DFT results

SnZrCl6 (R-3) by AM05 -> bulk modulus B_0 10 GPa
Ga₃Ge₂ (#166) by PBEsol -> bulk modulus B_0 61 GPa
Ag(C3H4N2)2(BF4) (P-1) by r²SCAN+D4 -> bulk modulus B_0 11 GPa
ScMg₅Pd₆ (#10) by r²SCAN -> bulk modulus B_0 105 GPa
Cu₃PSe₂S₂ (#31) by r²SCAN+rVV10 -> bulk modulus B_0 83 GPa
Mg₂NiO₃ (#71) by r²SCAN+U -> bulk modulus B_0 180 GPa
tantalum oxynitride (#14) by r²SCAN -> bulk modulus B_0 221 GPa
BiIn₄Te₃ (#166) by r²SCAN+rVV10 -> bulk modulus B_0 49 GPa
magnesium germanium nitride (#122) by r²SCAN -> bulk modulus B_0 164 GPa
SrTi2O5 (C2) by r²SCAN -> bulk modulus B_0 137 GPa
Nb₆MnIn (#200) by r²SCAN -> bulk modulus B_0 158 GPa
Sc3GeS2 (P-3m1) by HSE06 -> bulk modulus B_0 90 GPa
NaAgF₄ (#140) by r²SCAN -> bulk modulus B_0 42 GPa
LiFe₂F₇ (#14) by r²SCAN+U -> bulk modulus B_0 46 GPa
PdAuIn₂ (#63) by r²SCAN+rVV10 -> bulk modulus B_0 111 GPa
Cs₅AuO₂Se (#123) by MACE-MPA-0 (machine-learned potential) -> bulk modulus B_0 17 GPa